## orthorhombic ReMoSe$_4$ (space group Cmmm, no. 65)
PBEsol+DMFT results
electronic specific heat coefficient: 9.666 mJ/(mol K²)

## Ni5Co2SiGe3 (space group P3m1)
PBEsol+DMFT results
electronic specific heat coefficient: 18.12 mJ/(mol K²)

## cubic Ta$_{15}$Ru (space group Pm-3m, no. 221)
PBEsol+DMFT results
electronic specific heat coefficient: 45.60 mJ/(mol K²)

## tetragonal MnCoFe$_2$Al$_8$ (space group P4/mmm, no. 123), m/n superlattice, m = 2, n = 2
PBEsol+DMFT results
electronic specific heat coefficient: 44.66 mJ/(mol K²)

## trigonal TiTa$_2$WN$_4$ (space group P3m1, no. 156)
PBEsol+DMFT results
electronic specific heat coefficient: 4.568 mJ/(mol K²)

## monoclinic NbCr$_3$C$_2$N$_2$ (space group C2/m, no. 12)
PBEsol+DMFT results
electronic specific heat coefficient: 6.584 mJ/(mol K²)

## hexagonal Zr$_6$NiGe$_2$ (space group P-62m, no. 189)
PBEsol+DMFT results
electronic specific heat coefficient: 22.671 mJ/(mol K²)

## tetragonal VTe$_4$(100) surface (space group P4/mcc, no. 124), 6.4 Å thick film
PBEsol+DMFT results
electronic specific heat coefficient: 13.810 mJ/(mol K²)